DFT results

| compound | space group | system | method | remark | result | measured |
|---|---|---|---|---|---|---|
| WN₂ | #102 | no spin | r2SCAN | - | density 9.99 g/cm3; cohesive energy per atom 6.19 eV atom⁻¹ | WN2 (hexagonal): density = 7700 kg/m³ |
| Sc3Pd2Cu | P-3m1 | - | r2SCAN | - | density 6.467 g/cm3; mean nearest-neighbour distance 2.825 angstrom; cell parameter a 4.632 angstrom; cell parameter along the c axis 11.37 angstrom; average distance from the Pd site to its first coordination shell 2.962 angstrom | - |
| Ta₂O₅–SiO₂ glass (52.7 mol% Ta₂O₅, 47.3 mol% SiO₂) | - | - | r²SCAN+rVV10 | a learned potential made the glass | density 5.96 g/cm3 | - |
| Ga₂AlAsSeS₂ | #8 | - | HSE06 | - | density 3.927 g/cm3; mean nearest-neighbour distance 2.336 angstrom; cell parameter a 13.01 angstrom; unit-cell edge length b 3.792 angstrom; cell parameter along the c axis 6.694 angstrom; ∠(a, c) of the conventional cell 100.0 ° | - |
| LaHfSbO₆ | #149 | - | r²SCAN+rVV10 | - | density 6.91 g/cm3; energy relative to the most stable decomposition products 46 meV/atom; cohesive energy per atom 6.42 eV atom⁻¹ | - |
| GeMoO₅ | #60 | - | r²SCAN+rVV10 | - | density 5.43 g/cm3; energy relative to the most stable decomposition products 71 meV/atom; cohesive energy per atom 5.41 eV atom⁻¹ | - |
| La₂GaAlO₆ | #148 | - | r2SCAN | - | density 6.89 g/cm3; energy relative to the most stable decomposition products 4 meV/atom; cohesive energy per atom 6.42 eV atom⁻¹ | - |
| amorphous Ta76Ba15Ge9 oxide | - | - | r²SCAN+rVV10 | a learned potential made the glass | density 7.044 g/cm3; Young's modulus E 78.689 GPa; average cation coordination 5.921; mean bond length 2.128 angstrom; ΔE_f -2.993 eV atom⁻¹ | - |
| GaS2 | P-1 | - | r2SCAN | - | density 3.12 g/cm3; energy relative to the most stable decomposition products 116 meV/atom; cohesive energy per atom 3.48 eV atom⁻¹ | - |
| Cs₂CuNbTe₄ | #29 | - | r2SCAN | - | density 4.69 g/cm3; energy relative to the most stable decomposition products 22 meV/atom; cohesive energy per atom 3.43 eV atom⁻¹ | - |
| Ge₁₅As₂₂Te₆₃ glass (at.%) | - | - | r²SCAN+rVV10 | a learned potential made the glass | density 5.38 g/cm3 | - |
| Cd₃BeTe₄ | #121 | - | r²SCAN+rVV10 | - | density 5.73 g/cm3; energy relative to the most stable decomposition products 15 meV/atom; cohesive energy per atom 2.72 eV atom⁻¹ | - |